At the r2SCAN meta-GGA level, Ba<sub>2</sub>PtRh<sub>3</sub> in R-3m shows a unit-cell volume (hexagonal axes, Z = 3) of 368.1 Å³.
At the BEEF-vdW level, AuFe<sub>4</sub>Zr in F-43m shows a unit-cell volume (24 atoms) of 341.6 Å³.
At the r2SCAN+rVV10 level, Cl<sub>7</sub>SeTa<sub>3</sub> in P3m1 shows a unit-cell volume (11 atoms) of 251.0 Å³ and a volume per atom of 22.82 Å³.
At the r2SCAN meta-GGA level, Cs4AuI2Cl in P2/m shows a unit-cell volume of 414.6 Å³ and a number of formula units Z of 1.
At the DFT (PBEsol) level, BeCd3TeSe3 in R3m shows a unit-cell volume (hexagonal axes) of 632.0 Å³ and a number of formula units Z of 3.
According to DFT (PBEsol), SSeTeZn<sub>3</sub> in P3m1 has a unit-cell volume (6 atoms) of 138.0 Å³.
At the r2SCAN+rVV10 level, lead(IV) sulfide in P2<sub>1</sub>/c (remark: doubtful) shows a unit-cell volume of 1227 Å³, a number of atoms in the cell of 48 and a volume per atom of 25.57 Å³.
At the DFT (PBEsol) level, CoHfPdSi<sub>2</sub> in I-4m2 shows a unit-cell volume (10 atoms) of 141.6 Å³.
According to r2SCAN+rVV10, CuO<sub>6</sub>SbTi<sub>2</sub> in P-1 has a unit-cell volume of 467.6 Å³, a number of formula units Z of 4 and a volume per atom of 11.69 Å³.
At the rSCAN level, willemite-II silicon nitride shows a unit-cell volume of 266.2 Å³, a number of atoms in the cell of 28 and a volume per atom of 9.507 Å³.
At the r2SCAN meta-GGA level, Fe<sub>12</sub>P<sub>7</sub>Tb<sub>2</sub> in Pm shows a unit-cell volume (Z = 1) of 270.1 Å³.
According to r2SCAN meta-GGA, Ge<sub>2</sub>Hf<sub>2</sub>SbTe in P4mm has a unit-cell volume (Z = 1) of 126.1 Å³.
According to PBE+D3(BJ), zincblende boron phosphide in F-43m has a unit-cell volume (8 atoms) of 91.32 Å³.
At the PET-OMat-S (machine-learned potential) level, BiGaO<sub>6</sub>Se in P312 shows a unit-cell volume of 112.3 Å³, a number of atoms in the cell of 9 and a volume per atom of 12.47 Å³.
According to DFT (PBEsol), phase III potassium nitrate has a unit-cell volume (hexagonal axes) of 229.8 Å³, a number of formula units Z of 3 and a volume per atom of 15.32 Å³.
At the r2SCAN meta-GGA level, Mg<sub>5</sub>Sb<sub>2</sub>Si in I-4m2 shows a unit-cell volume of 419.7 Å³, a number of formula units Z of 2 and a volume per atom of 26.23 Å³.
According to r2SCAN+U, CoCuO<sub>2</sub> in R-3m has a unit-cell volume (hexagonal axes) of 354.2 Å³ and a number of formula units Z of 9.
According to r2SCAN meta-GGA, Pt4Si in P21/m has a unit-cell volume (Z = 2) of 157.5 Å³.
At the r2SCAN+U level, thortveitite-type chromium(II) diphosphate shows a unit-cell volume of 258.3 Å³ and a number of formula units Z of 2.
According to PET-OMat-S (machine-learned potential), ordered Hf<sub>0.5</sub>Zr<sub>0.5</sub>VN<sub>2</sub> in Cmmm (remark: not the ground state) has a unit-cell volume (16 atoms) of 170.3 Å³.
According to r2SCAN meta-GGA, P<sub>4</sub>Sc<sub>5</sub>Se in R-3m has a unit-cell volume (hexagonal axes, Z = 3) of 573.7 Å³ and a volume per atom of 19.12 Å³.
At the PET-OMAD-S (machine-learned potential) level, CaInN in P4/nmm shows a unit-cell volume of 107.6 Å³, a number of formula units Z of 2 and a volume per atom of 17.94 Å³.
At the DFT (PBEsol) level, AgAlCuNi in Pmmm shows a unit-cell volume (Z = 1) of 51.91 Å³ and a volume per atom of 12.98 Å³.
At the PET-MAD-S 1.6 (machine-learned potential) level, ordered In<sub>0.5</sub>Al<sub>0.5</sub>P<sub>0.5</sub>As<sub>0.5</sub> in R3m shows a unit-cell volume (hexagonal axes, 12 atoms) of 291.5 Å³.
According to r2SCAN meta-GGA, Ca<sub>4</sub>O<sub>9</sub>U<sub>2</sub> in P-3c1 has a unit-cell volume of 447.9 Å³, a number of atoms in the cell of 30 and a volume per atom of 14.93 Å³.
According to r2SCANh, calcite-type FeBO3 in R-3c has a unit-cell volume (hexagonal axes, Z = 6) of 266.7 Å³.
According to rigid-ion Morse (force field), cubic BaSnO3 in Pm-3m has a unit-cell volume (Z = 1) of 70.20 Å³ and a volume per atom of 14.04 Å³.
According to PET-OMat-S (machine-learned potential), Au<sub>7</sub>Cs<sub>3</sub>RbSn<sub>2</sub> in R3m has a unit-cell volume (hexagonal axes) of 1277 Å³ and a number of formula units Z of 3.
At the r2SCAN+rVV10 level, BiNbSn<sub>2</sub> in C2/m shows a unit-cell volume of 407.4 Å³ and a number of atoms in the cell of 16.
At the r2SCAN+U level, V2SiO4 in Fd-3m shows a unit-cell volume (Z = 8) of 559.4 Å³.
At the PET-OMAD-S (machine-learned potential) level, AlPS<sub>2</sub> in P2/c shows a unit-cell volume of 145.5 Å³ and a number of atoms in the cell of 8.
At the DFT (PBE) level, monoclinic hafnium oxide shows a unit-cell volume of 141.4 Å³ and a number of atoms in the cell of 12.